## Ni3IrGe4 (Pm)
r2SCAN meta-GGA results
R(450 nm): 49 %
R(550 nm): 51 %
R(633 nm): 53 %
R(650 nm): 53 %